Calculated properties

r2SCANh predicts that Ba₁₆HfSn₇O₃₂ [C2/m] has a unit cell volume of 1830 Å³ and a number of formula units Z of 2. r²SCAN gives HfNb2C2 [C2/m] a unit cell volume (10 atoms) of 138.9 Å³ and a volume per atom of 13.89 Å³. r²SCAN gives Sr₂RhCu₃Ga₄ [P-4m2] a unit cell volume of 187.6 Å³, a number of atoms in the cell of 10 and a volume per atom of 18.76 Å³. GGA-PBE gives NaIr₃O₄ [Pm-3n] a unit cell volume (Z = 2) of 185.0 Å³ and a volume per atom of 11.56 Å³. HSE06 gives VRe [Imma] a unit cell volume (8 atoms) of 109.3 Å³. GGA-PBEsol gives VSe [Pnma] a unit cell volume (Z = 4) of 121.4 Å³ and a volume per atom of 15.18 Å³. HISS gives GaBNAs [P3m1] a unit cell volume of 49.88 Å³ and a number of atoms in the cell of 4. PET-MAD-S 1.6+D3(BJ) (machine-learned potential) gives Sc₂Se₃ [P-3m1] a unit cell volume (5 atoms) of 120.8 Å³. r²SCAN gives YMg3 [Pm-3m] a unit cell volume of 101.6 Å³ and a number of formula units Z of 1. r²SCAN gives Pd₂HgAl [P4/mmm] a unit cell volume of 63.52 Å³ and a number of formula units Z of 1. r2SCAN+D3(BJ) gives Sb2S2Te [R3m] a unit cell volume (hexagonal axes, 15 atoms) of 400.9 Å³. r²SCAN gives AgCuMgSiSe₄ [I-4] a unit cell volume (16 atoms) of 374.9 Å³ and a volume per atom of 23.43 Å³. r²SCAN gives NbV2W9 [Immm] a unit cell volume of 374.3 Å³ and a number of formula units Z of 2. r²SCAN gives BaSr3In [P21/c] a unit cell volume (Z = 4) of 990.6 Å³. AM05 predicts that LaB₆ [Pm-3m] has a unit cell volume (Z = 1) of 70.44 Å³. r²SCAN predicts that BaY₂O₂ [I4/mmm] has a unit cell volume of 291.6 Å³ and a number of formula units Z of 2.